Computed values

Q: What does r2SCAN give for Hf2Rh2Ag (P4/mbm)?
A: The unscreened Drude ħω_p is 3.73 eV, the minimum unscreened ħω_p over polarizations is 3.18 eV, the ħω of the lowest plasmon is 12.20 eV, the solar absorptance αs (opaque) is 44 %, the daylight transmission at 10 nm thickness is 30 % and the hyperbolic bandwidth is 0.00 eV.

Q: What does r2SCAN+rVV10 give for C19H17NS2 (P-1, No. 2)?
A: The hole effective mass at 17° from the normal to the ac plane is 3.5 mₑ, the hole effective mass along [10−1] is 25 mₑ and the effective mass of holes at an angle of 20° to [101] is 30 mₑ.

Q: What does r2SCAN give for LaAgTi2O6 (R32, No. 155)?
A: The volume is 11.7 Å³ per atom.

Q: What does r2SCAN give for CuGaCl4 (Pna2_1, No. 33)?
A: The B/G is 1.45, the longitudinal sound velocity vL is 2.44 km s⁻¹, the sound velocity vT (shear mode) is 1.46 km s⁻¹, the average speed of sound is 1.62 km s⁻¹, the Debye characteristic temperature is 164 K and the minimum lattice contribution to the thermal conductivity is 0.35 W/(m K).

Task: estimate the r2SCAN result for PdPtSb4 (P2_1/c, No. 14).
Answer: ρ × λ (worst axis) 53.5 ×10⁻¹⁶ Ω m²

Q: What does r2SCAN+rVV10 give for P6/mmm TiB2(10-12) on I-42m Ag2BaGeS4(001)?
A: The minimum interfacial distance is 1.87 Å and the potential step due to the interface dipole is -1.29 eV.

Q: What does r2SCAN give for Y4AuO7 (C2/m, No. 12)?
A: The mean net atomic charge of Y from Bader analysis is 2.21 e, the mean net atomic charge of Au from Bader analysis is 0.71 e and the mean net atomic charge of O from Bader analysis is -1.37 e.

Q: What does r2SCAN give for KAg2PSeS3 (Cm, No. 8)?
A: The elastic shear modulus is 13.4 GPa, the elastic modulus (E) is 36.2 GPa, the Poisson's coefficient ν is 0.35, the ρ is 4.07 g/cm^3, the incompressibility K is 35.5 GPa and the universal elastic anisotropy index is 1.3.

Q: What does HSE06 give for HfN (P63/mmc) (-1.5% uniaxial strain along [0001])?
A: The calculated VBM–CBM gap is 0.00 eV.
As measured, unstrained HfN (Fm-3m) has a band gap of 0 eV (a metal, no gap).

Q: What does HSE06 give for Ge3Se2S (C2/m)?
A: The calculated VBM–CBM gap is 0.09 eV.

Q: What does r2SCAN+rVV10 give for the neutral carbon vacancy (V_C) in C34H18O20Sr5 (P-1, No. 2) (C-rich chemical potentials, position 2i, (x, y, z) = (0.26, 0.48, 0.58))?
A: The net moment change is 0.0 Bohr magnetons.

Task: estimate the r2SCAN+rVV10 result for CuZnMnSnSe4 (I-4) (remark: may be too low, without LO-TO splitting).
Answer: phonon cut-off frequency ν_max 228 cm-1